Simulation summary

r²SCAN run on trigonal SrAlSnH (space group P3m1) finished: conventional cell volume = 89.64 Å³, number of formula units Z = 1, volume per atom = 22.41 Å³
MACE-MPA-0 (machine-learned potential) run on monoclinic Ga2AlAs3 (space group Cm) finished: conventional cell volume = 565.5 Å³, number of atoms in the cell = 24
r²SCAN run on face-centered cubic Cu finished: conventional cell volume = 45.89 Å³, number of atoms in the cell = 4
r2SCANh run on monoclinic MgHgZn3S3Te2 (space group Cm) finished: conventional cell volume = 494.1 Å³, number of formula units Z = 2, volume per atom = 24.70 Å³